Task: estimate the LC-ωPBE result for In₂Ga₃As₂Sb₃ in R3m, no. 160.
Answer: volume of the conventional unit cell (hexagonal axes) 810.4 Å³ and number of formula units Z 3

Q: What does GAM give for Mo₂InC in R3m, no. 160?
A: The cell volume V (hexagonal axes, Z = 3) is 174.0 Å³ and the volume per atom is 14.50 Å³.

Q: What does r2SCAN give for NaSr₃SbO₆ in C2/c, no. 15?
A: The volume of the unit cell (Z = 4) is 666.6 Å³.

Task: estimate the r2SCAN result for Li₃ReO₅ in P2₁, no. 4.
Answer: unit cell volume 180.4 Å³ and number of atoms in the cell 18

Q: What does rev-vdW-DF2 give for Pb₃SO₆ in P2₁/m, no. 11?
A: The unit-cell volume is 330.6 Å³ and the number of formula units Z is 2.

Q: What does r²SCAN+rVV10 give for NaTlBr₄ in I-42m, no. 121?
A: The unit-cell volume (12 atoms) is 419.4 Å³.

Q: What does PBEsol give for ThOS in P4/nmm, no. 129?
A: The conventional cell volume (6 atoms) is 103.8 Å³.

Task: estimate the PBEsol result for Rb₂SrCaP₂ in P-4m2, no. 115.
Answer: volume of the conventional unit cell 204.2 Å³ and number of formula units Z 1

Q: What does HSE06+D3 give for corundum-type Ti₂O₃?
A: The unit cell volume (hexagonal axes) is 307.2 Å³ and the number of formula units Z is 6.

Q: What does MACE-MPA-0 (machine-learned potential) give for SnSi2O6 in C222?
A: The conventional cell volume (18 atoms) is 296.8 Å³.

Q: What does r²SCAN+D3(BJ) give for Sc3In2GaN6 in P3m1?
A: The unit-cell volume (Z = 1) is 169.3 Å³.

Q: What does r2SCAN give for zinc-blende ZnS in F-43m?
A: The unit cell volume is 156.5 Å³ and the number of formula units Z is 4.

Q: What does HSE06 give for La₆AgAuO₁₂ in C2/m, no. 12?
A: The volume of the conventional unit cell is 617.2 Å³ and the number of atoms in the cell is 40.

Q: What does r2SCAN give for TiMoC₂ in P6₃/mmc, no. 194?
A: The volume of the conventional unit cell (8 atoms) is 80.72 Å³.

Task: estimate the PBEsol result for Ca₂MgTeO₆ in C2/m, no. 12.
Answer: cell volume 234.3 Å³, number of formula units Z 2 and volume per atom 11.71 Å³

Q: What does bond-order (force field) give for ZnTe in Pmmn, no. 59 (remark: doubtful: it relaxed to a cell whose proportions differ from the given one's by over 8%)?
A: The conventional cell volume (Z = 6) is 369.0 Å³.

Task: estimate the r²SCAN+rVV10 result for C₇H₄BClF₃KO in P2₁/c, no. 14.
Answer: volume of the unit cell (72 atoms) 872.6 Å³

Q: What does SevenNet-l3i5 (machine-learned potential) give for SrAg2Zn2 in I4/mmm (remark: doubtful: it relaxed to a cell whose proportions differ from the given one's by over 8%)?
A: The unit-cell volume (Z = 2) is 221.3 Å³ and the volume per atom is 22.13 Å³.

Task: estimate the AM05 result for Sr₄SeTe₃ in Cmmm, no. 65.
Answer: volume of the unit cell 561.2 Å³ and number of formula units Z 2

Task: estimate the PBEsol result for chalcopyrite AgAlSe₂.
Answer: unit cell volume 385.2 Å³ and number of atoms in the cell 16

Task: estimate the PBEsol result for zinc-blende InP.
Answer: unit cell volume 203.1 Å³ and number of formula units Z 4

Task: estimate the PBE result for PdNi₃Pt₂Si₂ in Pm, no. 6.
Answer: volume of the unit cell 103.9 Å³, number of atoms in the cell 8 and volume per atom 12.99 Å³

Task: estimate the PET-OMat-S (machine-learned potential) result for In₃GaSb₄ in R-3m, no. 166.
Answer: conventional cell volume (hexagonal axes) 665.6 Å³ and number of atoms in the cell 24

Q: What does HSE06 give for Y₄InGa₃Al₈ in I4/mmm, no. 139?
A: The unit cell volume is 625.9 Å³ and the number of atoms in the cell is 32.

Task: estimate the r²SCAN+U result for RbTl2UBr6 in R3.
Answer: unit cell volume (hexagonal axes) 1253 Å³, number of formula units Z 3 and volume per atom 41.77 Å³

Task: estimate the PET-OMAD-S (machine-learned potential) result for CaTi4P6O24 in R-3.
Answer: unit cell volume (hexagonal axes) 1364 Å³, number of formula units Z 3 and volume per atom 12.99 Å³

Task: estimate the HSE06 result for WMo₂ in Fd-3m, no. 227.
Answer: unit cell volume (24 atoms) 381.9 Å³

Task: estimate the r2SCAN result for Ag2NbAsO6 in P-1.
Answer: conventional cell volume 288.3 Å³, number of formula units Z 2 and volume per atom 14.41 Å³

Q: What does HSE06 give for La₂CoAuC in P4/mmm, no. 123?
A: The unit-cell volume (Z = 1) is 104.1 Å³.

Q: What does r2SCAN give for NbCrFe in Imma, no. 74?
A: The volume of the unit cell is 164.2 Å³, the number of formula units Z is 4 and the volume per atom is 13.68 Å³.

Task: estimate the MACE-MPA-0 (machine-learned potential) result for Zr₈Zn₄InGa₃ in Immm, no. 71.
Answer: volume of the conventional unit cell (32 atoms) 610.5 Å³

Task: estimate the r2SCAN result for Cd₂Pb₂SSe₃ in P3m1, no. 156.
Answer: unit cell volume 259.0 Å³ and number of formula units Z 1